Computed values

NdScSb (I4/mmm) was studied in r2SCAN+rVV10, where its net moment without 4f moments equals 0.00 μB per formula unit.